Computed values

Cs2NiF5 (P4/mmm) was studied in r2SCAN+U, where its cell volume (8 atoms) equals 167.0 Å³ and its volume per atom equals 20.88 Å³.
Within PBEsol, Pd2Au2AgCu2 (C2/m) is found to have a cell volume of 205.2 Å³ and a number of formula units Z of 2.
A15 Nb3Pt (Pm-3n) was studied in r2SCAN, where its cell volume equals 138.3 Å³ and its number of formula units Z equals 2.
Within PBEsol+D3(BJ), AgZnSeH (R-3m) is found to have a cell volume (hexagonal axes) of 367.0 Å³ and a number of atoms in the cell of 24.